crystal & space group & method & remark & result \\
\hline
Y2Au2In & Cmmm & optPBE-vdW & - & unit cell volume 240.6 Å³; number of atoms in the cell 10 \\
Ti9Co2Ru18B8 & P4/mbm & r2SCAN & - & cell volume (74 atoms) 911.7 Å³ \\
Au2GeSSe2 & Cmc21 & PET-OMat-S (machine-learned potential) & doubtful: it relaxed to a cell whose proportions differ from the given one's by over 8% & unit cell volume (Z = 4) 743.5 Å³; volume per atom 30.98 Å³ \\
Ni2AlP & P21/c & r2SCAN & - & cell volume V 195.2 Å³; number of atoms in the cell 16; volume per atom 12.20 Å³ \\
Ta2Tc & I4/mmm & r2SCAN & - & unit cell volume (6 atoms) 99.72 Å³ \\
ScCu4In & F-43m & r2SCAN & - & unit cell volume (Z = 4) 346.3 Å³; volume per atom 14.43 Å³ \\
Tl2SrVCl6 & R-3 & r2SCAN+U+rVV10 & - & conventional cell volume (hexagonal axes) 838.2 Å³; number of formula units Z 3 \\
AlGa2BP4 & P-42m & SCAN & - & unit-cell volume 144.2 Å³; number of atoms in the cell 8 \\
hcp Zn & - & PBEsol & - & volume of the conventional unit cell (2 atoms) 28.29 Å³; volume per atom 14.14 Å³ \\
Ga7P5As2 & R3m & GFN1-xTB (tight binding) & - & unit cell volume (hexagonal axes, Z = 3) 961.0 Å³ \\
GaAl2P3 & P3m1 & r2SCAN & - & cell volume V (Z = 1) 122.6 Å³ \\
VTaNbC3 & Imm2 & PBE & - & volume of the unit cell 127.1 Å³; number of atoms in the cell 12; volume per atom 10.59 Å³ \\